Computed values

Calculations on Sc3RhGa3Si2 (space group P-62m) with DFT (PBEsol) yield a lowest optical-branch frequency at the BZ center (negative for an imaginary mode) of 138.6 1/cm.
Calculations on HfNb3CN3 (space group Pm-3m) with DFT (PBEsol) yield a lowest optical-branch frequency at the BZ center (negative for an imaginary mode) of 132.4 1/cm, a λ of 1.781 and a mean free path of electrons at 300 K of 1.818 nm.
Calculations on hexagonal Ni3In (biaxial ε_∥ = +4.5%, (11-20) plane) with PET-OMat-S (machine-learned potential) yield a lowest optical-branch frequency at the BZ center (negative for an imaginary mode) of 77.91 1/cm.
With HISS, we obtain for ZnYScAl (space group F-43m) a lowest optical-branch frequency at the BZ center (negative for an imaginary mode) of 148.6 1/cm.
With DFT (PBEsol), we obtain for K2CdGeSe4 (space group I-42m) a lowest optical-branch frequency at the BZ center (negative for an imaginary mode) of 56.92 1/cm, a one-third of the trace of the high-frequency dielectric tensor of 5.982, a long-wavelength refractive index n_∞ averaged over polarisation directions of 2.446 and an optical anisotropy Δn (n_e − n_o) of 0.366.
With PET-OMat-S (machine-learned potential), we obtain for Cd2MnS3 (space group P6_3mc) (remark: not the ground state) a lowest optical-branch frequency at the BZ center (negative for an imaginary mode) of 24.81 1/cm.
With DFT (PBEsol), we obtain for AgRhS2 (space group R-3m) a lowest optical-branch frequency at the BZ center (negative for an imaginary mode) of 67.96 1/cm.
With DFT (PBEsol), we obtain for LaSn (space group Cmcm) a lowest optical-branch frequency at the BZ center (negative for an imaginary mode) of 73.46 1/cm, a λ of 0.309 and a mean free path of electrons at 300 K of 4.966 nm.